Simulation summary

crystal & symmetry & case & measured & functional & remark & result \\
\hline
BCl2KO3Zn2 & R32, #155 & interstitial hydrogen atom (H_i) & - & hybrid DFT (HSE06) & - & (-/+) CTL above the VBM 3.84 eV; (-/+) CTL below the CBM 1.74 eV \\
melt-quenched amorphous silicon-nitrogen-oxygen (36.4 at.% Si, 18.2 at.% N and 45.5 at.% O) & - & nitrogen vacancy defect (v_N), average over sites & - & DFT (r2SCAN) & the same calculation in HSE06 failed its lab check in oxides; a learned potential made the glass & (+/2+) CTL above the VBM -0.59 eV; (0/+) CTL above the VBM 1.99 eV; (-/0) CTL above the VBM 2.62 eV; (-/+) CTL above the VBM 2.30 eV \\
beta-Ga2Se3 & - & selenium self-interstitial (Se_i) & - & r²SCAN with HSE06 band edges & further charges may be stable & (+/2+) CTL above the VBM 0.44 eV; (+/2+) CTL below the CBM 1.67 eV; (0/+) CTL above the VBM 0.54 eV; (0/+) CTL below the CBM 1.57 eV; (2-/0) CTL above the VBM 1.99 eV; (2-/0) CTL below the CBM 0.12 eV \\
ScVO2(SeO3)2 & P21/c & Cr on Sc's site & - & hybrid DFT (HSE06) & - & (0/+) CTL above the VBM 0.49 eV; (0/+) CTL below the CBM 3.47 eV; (-/0) CTL above the VBM 3.00 eV; (-/0) CTL below the CBM 0.95 eV \\
wurtzite BN & - & nitrogen antisite on the boron site (N_B) & - & r²SCAN with HSE06 band edges & - & (2-/-) CTL above the VBM 5.10 eV; (2-/-) CTL below the CBM 1.43 eV \\
Ba2Ga6O11 & Pnnm & O vacancy, site 8h at 0.18 0.55 0.16 & - & hybrid DFT (HSE06) & further charges may be stable & (0/2+) CTL above the VBM 2.86 eV; (0/2+) CTL below the CBM 1.68 eV \\
Ru3Al2Si3 & P-1 & Mg on Al's site, site 2i at 0.05 0.64 0.27 & - & hybrid DFT (HSE06) & - & (-/0) CTL above the VBM 0.00 eV; (-/0) CTL below the CBM 0.60 eV \\
BaKO7Si2Y & P21/c, #14 & substitutional phosphorus on the silicon site (P_Si), 4e site (0.33, 0.73, 0.38) & - & hybrid DFT (HSE06) & - & (-/+) CTL above the VBM 5.20 eV; (-/+) CTL below the CBM 1.28 eV \\
Li2C6H4O8S2·2H2O & P-1, #2 & substitutional chlorine on the oxygen site (Cl_O), on the 2i (0.11, 0.86, 0.65) site & - & r²SCAN+rVV10 with HSE06 band edges & - & (0/+) CTL above the VBM 2.08 eV; (0/+) CTL below the CBM 2.10 eV; (-/0) CTL above the VBM 2.87 eV; (-/0) CTL below the CBM 1.31 eV \\
As1 Au1 O4 & C2/c, #15 & Ce on the Au site & - & DD-RSH-CAM & - & (2-/-) CTL above the VBM 4.68 eV; (2-/-) CTL below the CBM 0.97 eV \\
monoclinic HfO2 & P21/c & Ba on Hf's site next to Ta on Hf's site & - & DFT (r2SCAN) & the host may rearrange around Ba_Hf–Ta_Hf(+2); a lower state of Ba_Hf–Ta_Hf(+2) may be missing; the host may rearrange around Ba_Hf–Ta_Hf(+1) & (+/2+) CTL above the VBM -0.08 eV \\
Ca6Bi2AsP & P21/c & As vacancy & - & hybrid DFT (HSE06) & - & (+/2+) CTL above the VBM 0.63 eV; (+/2+) CTL below the CBM 0.73 eV; (0/+) CTL above the VBM 1.37 eV; (0/+) CTL below the CBM 0.00 eV \\
beta-K2SO4-type Ba2O4Si & - & oxygen self-interstitial (O_i) & - & hybrid DFT (HSE06) & further charges may be stable & (0/+) CTL above the VBM 0.96 eV; (0/+) CTL below the CBM 5.46 eV; (2-/0) CTL above the VBM 3.00 eV; (2-/0) CTL below the CBM 3.42 eV \\
Ba2ScO3F & I4mm & Sc on Ba's site, site 2a at 0 0 0.28 & - & r²SCAN with HSE06 band edges & - & (0/+) CTL above the VBM 4.15 eV; (0/+) CTL below the CBM 0.89 eV \\
SSe3Zn4 & R3m, #160 & sulfur antisite on the zinc site (S_Zn), position 3a, x/a = 0, y/b = 0, z/c = 0 & - & hybrid DFT (HSE06) & - & (0/+) CTL above the VBM 0.31 eV; (0/+) CTL below the CBM 2.16 eV; (2-/0) CTL above the VBM 1.48 eV; (2-/0) CTL below the CBM 1.00 eV \\
orthorhombic O12Sc2W3 & - & substitutional zirconium on the scandium site (Zr_Sc) & - & r²SCAN with HSE06 band edges & further charges may be stable & (0/+) CTL above the VBM 4.91 eV; (0/+) CTL below the CBM 0.84 eV \\
BaV8O21 & P-1 & W on V's site, site 2i at 0.46 0.18 0.08 & - & r²SCAN with HSE06 band edges & further charges may be stable & (0/+) CTL above the VBM 2.26 eV \\
In2O5Sr2 & C2/m, #12 & substitutional lanthanum on the strontium site (La_Sr) & - & r²SCAN with HSE06 band edges & - & (0/+) CTL above the VBM 3.01 eV; (0/+) CTL below the CBM 0.02 eV \\
hexagonal perovskite Ba5O15Ta4 & - & barium vacancy defect (v_Ba), position 1a, x/a = 0, y/b = 0, z/c = 0 & - & r²SCAN with HSE06 band edges & - & (2-/-) CTL above the VBM 0.98 eV; (2-/-) CTL below the CBM 3.54 eV \\
Ca3WO6 & P21/c & C on O's site, site 4e at 0.26 0.73 0.43 & - & r²SCAN with HSE06 band edges & - & (2-/+) CTL above the VBM 3.14 eV; (2-/+) CTL below the CBM 1.54 eV \\
IrSbTe & P213, #198 & iridium vacancy defect (v_Ir) & - & hybrid DFT (HSE06) & - & (-/0) CTL above the VBM 0.67 eV; (-/0) CTL below the CBM 0.59 eV; (2-/-) CTL above the VBM 0.70 eV; (2-/-) CTL below the CBM 0.56 eV; (3-/2-) CTL above the VBM 0.92 eV; (3-/2-) CTL below the CBM 0.34 eV \\
rhombohedral FLaO & - & oxygen antisite on the fluorine site (O_F) & - & hybrid DFT (HSE06) & further charges may be stable & (-/0) CTL above the VBM 0.83 eV; (-/0) CTL below the CBM 5.02 eV \\
Ag2CdGeS4 & Pmn21, #31 & substitutional chromium on the germanium site (Cr_Ge) & - & hybrid DFT (HSE06) & - & (-/0) CTL above the VBM 1.13 eV; (-/0) CTL below the CBM 0.63 eV \\
Zn(NH3)CO3 & Pna21, #33 & nitrogen antisite on the oxygen site (N_O), position 4a, x/a = 0.01, y/b = 0.11, z/c = 0.72 & - & hybrid DFT (HSE06) & - & (-/0) CTL above the VBM 2.89 eV; (-/0) CTL below the CBM 2.91 eV \\
O9Sr4Ta2 & P63/m, #176 & interstitial hydrogen atom (H_i) & - & r²SCAN with HSE06 band edges & - & (-/+) CTL above the VBM 3.79 eV; (-/+) CTL below the CBM 2.10 eV \\
AgLaOS & P4/nmm, #129 & sulfur vacancy defect (v_S) & - & r²SCAN with HSE06 band edges & further charges may be stable; The perfect crystal gains by a distortion that a defect or a carrier set off in another calculation, so it is probably unstable at 0 K, and these numbers are for the undistorted form & (+/2+) CTL above the VBM 0.84 eV; (+/2+) CTL below the CBM 1.53 eV; (0/+) CTL above the VBM 0.84 eV; (0/+) CTL below the CBM 1.53 eV \\
ScInSe2 & R3m & Sc vacancy & - & hybrid DFT (HSE06) & - & (-/0) CTL above the VBM 0.00 eV; (-/0) CTL below the CBM 0.40 eV; (2-/-) CTL above the VBM 0.00 eV; (2-/-) CTL below the CBM 0.40 eV; (3-/2-) CTL above the VBM 0.02 eV; (3-/2-) CTL below the CBM 0.38 eV \\
Na3O3Sb & I-43m, #217 & interstitial hydrogen atom (H_i) & - & r²SCAN with HSE06 band edges & - & (0/+) CTL above the VBM 2.20 eV; (0/+) CTL below the CBM 1.88 eV; (-/0) CTL above the VBM 2.30 eV; (-/0) CTL below the CBM 1.79 eV \\
AlN & - & scandium-sulfur pair (Sc_Al–S_N) & - & DFT (r2SCAN) & at or just beyond a band edge in HSE06 & (-/0) CTL above the VBM 5.06 eV \\
RbLuO2 & R-3m & Zr on Lu's site & - & DD-RSH-CAM & further charges may be stable & (0/+) CTL above the VBM 6.11 eV; (0/+) CTL below the CBM 0.60 eV \\
zinc-blende SZn & F-43m, #216 & substitutional aluminum on the zinc site (Al_Zn) & SZn (zinc blende, F-43m): defect level below the conduction band 0.18 eV (single crystal, for Al, donor, heavily doped, carrier density vs temperature) & hybrid DFT (HSE06) & further charges may be stable & (0/+) CTL above the VBM 3.33 eV; (0/+) CTL below the CBM 0.04 eV \\
SrAs2O6 & P-31m & C on O's site & - & r²SCAN with HSE06 band edges & further charges may be stable & (0/+) CTL above the VBM 2.94 eV; (0/+) CTL below the CBM 2.65 eV \\